Calculated properties

* rubidium aluminum oxide (RbAlO2) [Fd-3m, cubic]: PET-OMAD-S (machine-learned potential) volume of the unit cell 521.8 Å³, number of formula units Z 8
* Ir-Ga compound Ir2Ga [Pnma, orthorhombic]: r²SCAN volume of the unit cell 169.1 Å³, number of formula units Z 4
* barium iridium oxide (Ba3IrO5) [P4/mbm, tetragonal]: r²SCAN volume of the unit cell 301.5 Å³, number of atoms in the cell 18, volume per atom 16.75 Å³
* CuSiSb2 [P4/mmm]: rSCAN volume of the unit cell (Z = 1) 80.32 Å³
* barium calcium sulfide (Ba2CaS3) [Immm, orthorhombic]: HSE06 volume of the unit cell (Z = 2) 355.6 Å³, volume per atom 29.64 Å³
* NaMgBO3 [C2/c]: SevenNet-l3i5+D3(BJ) (machine-learned potential) volume of the unit cell (Z = 4) 238.1 Å³
* Be5Cd3S4Se4 [P3m1, trigonal]: r²SCAN volume of the unit cell (Z = 1) 314.5 Å³, volume per atom 19.66 Å³
* MgTiPt4Ga2 [Amm2]: r²SCAN volume of the unit cell (Z = 2) 247.1 Å³
* barium strontium hydride (BaSr2H6) [Immm, orthorhombic]: r²SCAN volume of the unit cell 326.7 Å³, number of atoms in the cell 18, volume per atom 18.15 Å³
* cadmium mercury sulfide (CdHg2S3) [Cm, monoclinic]: PET-MAD-S 1.6+D3(BJ) (machine-learned potential) volume of the unit cell (24 atoms) 611.6 Å³
* Al5As2Sb3 [R3m, rhombohedral]: WC volume of the unit cell (hexagonal axes, 30 atoms) 807.8 Å³, volume per atom 26.93 Å³
* half-Heusler HfNiSn [F-43m]: PET-OMAD-S (machine-learned potential) volume of the unit cell (12 atoms) 220.6 Å³, volume per atom 18.39 Å³
* hafnium vanadium nitride (Hf3VN) [Pm-3m, cubic]: r²SCAN volume of the unit cell (Z = 1) 84.69 Å³
* hafnium zirconium oxide (HfZrO4) [P-4m2, tetragonal]: MACE-MPA-0+D3(BJ) (machine-learned potential) volume of the unit cell 67.85 Å³, number of atoms in the cell 6
* sodium aluminum fluoride (NaAlF4) [C2, monoclinic]: PBEsol volume of the unit cell 493.2 Å³, number of formula units Z 6
* thallium vanadium oxide (Tl5VO5) [I-4, tetragonal]: r²SCAN+rVV10 volume of the unit cell 469.3 Å³, number of formula units Z 2
* F2LaLu3N2Se2 [Cm, monoclinic]: PBEsol volume of the unit cell (Z = 2) 369.2 Å³, volume per atom 18.46 Å³
* molybdenum zirconium telluride (MoZrTe4) [P-6m2, hexagonal]: rev-vdW-DF2 volume of the unit cell 165.2 Å³, number of atoms in the cell 6
* Na-Mg compound NaMg4 [P-3, trigonal]: r²SCAN volume of the unit cell 1888 Å³, number of formula units Z 15
* O32Sb2Sn23Sr7 [P1, triclinic]: HSE06 volume of the unit cell 1213 Å³, number of atoms in the cell 64, volume per atom 18.96 Å³
* lanthanum indium carbide (LaInC) [P4/nmm, tetragonal]: PBEsol volume of the unit cell (Z = 2) 139.9 Å³
* calcium magnesium phosphide (CaMg5P4) [P-3m1, trigonal]: PET-MAD-S 1.6+D3(BJ) (machine-learned potential) volume of the unit cell (Z = 1) 200.2 Å³
* Hf-Mn compound Hf7Mn2 [C2/m, monoclinic]: PET-OMat-S (machine-learned potential) volume of the unit cell 350.9 Å³, number of formula units Z 2, volume per atom 19.49 Å³
* vanadium antimonide (V3Sb7) [Im-3m, cubic]: SevenNet-0 (machine-learned potential) volume of the unit cell (Z = 4) 897.4 Å³
* AsIn4Sb3 [Amm2, orthorhombic]: PBEsol volume of the unit cell 528.4 Å³, number of formula units Z 2
* B2CrO4 [P21/c, monoclinic]: r²SCAN+U volume of the unit cell (Z = 2) 151.6 Å³
* copper mercury tin sulfide (Cu2HgSnS4) [Aem2, orthorhombic]: SevenNet-l3i5 (machine-learned potential) volume of the unit cell 708.9 Å³, number of formula units Z 4
* zinc mercury telluride (Zn3HgTe4) [P-43m, cubic]: PBEsol volume of the unit cell (8 atoms) 236.0 Å³
* Ta-Ru compound Ta3Ru [Immm, orthorhombic]: r²SCAN+SOC volume of the unit cell 134.0 Å³, number of atoms in the cell 8, volume per atom 16.75 Å³
* Ga3N2P [Imm2, orthorhombic]: HSE06 volume of the unit cell (12 atoms) 167.0 Å³
* BiCa4O14Sb3 [C2/m, monoclinic]: r²SCAN volume of the unit cell (Z = 2) 577.7 Å³
* RbLa2Au4 [I4/mmm]: r²SCAN volume of the unit cell 394.7 Å³, number of atoms in the cell 14